First-principles data

Ti5Se8 in C2/m; DFT-HSE06; calculated smallest valence-to-conduction band separation at the same k-point: 0.48 eV
Sr2CrVO6 in Fm-3m; r²SCAN+U (remark: without LO-TO splitting); highest optical phonon frequency at Γ: 788 cm-1
Na4IrS4 in C2/m; DFT-HSE06 (remark: not the ground state); V/N: 22 Å³/atom
FeOBr in Pmmn; r²SCAN+U+rVV10; mh* along a: 0.30 m_e; mh* (∥ c): 3.9 m_e
monoclinic zirconium(IV) oxide, carbon–niobium complex (CO–NbZr); DFT-HSE06; metastable (0/+1) defect level above the top of the valence band: 2.93 eV; metastable (0/+1) defect level below the bottom of the conduction band: 2.27 eV; metastable (-1/0) defect level above the top of the valence band: 2.44 eV; metastable (-1/0) defect level below the bottom of the conduction band: 2.77 eV
NaNdTiO4 in P4/nmm, cobalt substitutional on titanium (CoTi), growth conditions giving the lowest defect formation energy; r²SCAN with HSE06 band edges (remark: further charges may be stable; The perfect crystal gains by a distortion that a defect or a carrier set off in another calculation, so it is probably unstable at 0 K, and these numbers are for the undistorted form); ΔEf(q = +2) with the Fermi energy at the VBM: -0.47 eV; ΔEf(q = 0) with the Fermi energy at the VBM: 0.98 eV; ΔEf(q = -1) with the Fermi energy at the VBM: 2.79 eV; ΔEf(q = -2) with the Fermi energy at the VBM: 6.44 eV
ZnRuO4 in P2/c; Boltzmann equation in r²SCAN; ratio of coherence conductivity κc to total lattice thermal conductivity κL at 300 K (BTE with the r2SCAN functional): 7.03 %; mean fractional phonon linewidth ⟨Γ/ω⟩ at T = 300 K from r²SCAN: 2.5 %
Ag3OsI2F6 in C2/m; DFT-r2SCAN; mean Bader charge on silver atoms: 0.50 e; mean Bader charge on osmium atoms: 2.73 e; mean Bader charge on iodine atoms: -0.23 e; mean Bader charge on fluorine atoms: -0.63 e
K6OPo2 in P-3m1; DD-r²SCANH; calculated energy band gap: 2.9 eV
Ag2HgGeS4 in I-42m; DFT-HSE06; calculated energy band gap: 1.2 eV
Cu2ZnSnTe3Se in Cm; DFT-r2SCAN; shear modulus: 25 GPa; Young's modulus: 64 GPa
YInO3 in P63cm, N on O's site, site 4b at 1/3 2/3 0.24; r²SCAN with HSE06 band edges; N_unpaired (q = +3): 2; N_unpaired (q = +2): 1; N_unpaired (q = +1): 0.00; N_unpaired (q = 0): 1; N_unpaired (q = -1): 0.00